DFT results

Al2GaPdSc3Ge2 in Amm2 by r²SCAN -> worst-axis ρ0λ 29.7 ×10⁻¹⁶ Ω m²
AlRb3F7 in P4/mbm by r²SCAN -> worst-axis ρ0λ 257 ×10⁻¹⁶ Ω m², spin polarization P of the electric current -100 %
Al2Ni3Y in P6/mmm by r²SCAN -> worst-axis ρ0λ 20.3 ×10⁻¹⁶ Ω m²
VYSb3 in Pbcm by r²SCAN -> worst-axis ρ0λ 153 ×10⁻¹⁶ Ω m²